First-principles data

ScRh3O6 (P21/c); r2SCAN; total magnetic moment per atom 0.00 Bohr magnetons per atom
(ScₓIn₁₋ₓ)₂Si₂O₇ (x = 0.25) (No. 12), disordered solid solution; HSE06; calculated fundamental gap including spin–orbit effects 5.12 eV; calculated band gap bowing parameter 0.89 eV
CaPdAl3 (I4mm); r2SCAN; Vzz(Ca) 1.83 ×10²¹ V/m²; electric field gradient asymmetry η at the calcium nucleus 0.00; absolute value of the nuclear quadrupole coupling constant of calcium 1.80 MHz; highest nuclear quadrupole resonance frequency of calcium 0.386 MHz; Vzz(Pd) -1.33 ×10²¹ V/m²; electric field gradient asymmetry η at the palladium nucleus 0.00
MgRh₃B (No. 38); PBEsol; density of states within about 0.2 eV of the Fermi energy 0.700 states/eV per atom; isotropic shear modulus μ (Hill approximation) 66.13 GPa; Young's modulus (Voigt–Reuss–Hill average) 178.4 GPa; direction-averaged ωp 5.239 eV; (ρλ)_avg over directions 8.434 10⁻¹⁶ Ω m²; Hill-averaged Poisson ratio 0.349